DFT results

At the HISS level, Nb3Mn8Zn (space group P3m1) shows a volume of 12.3 Å³/atom.

According to r²SCAN, ordered inverse spinel magnesium orthotitanate has a rms displacement along one axis at 0 K (Mg) of 0.049 Å, a rms displacement along one axis at 0 K (Ti) of 0.039 Å and a rms displacement along one axis at 0 K (O) of 0.052 Å.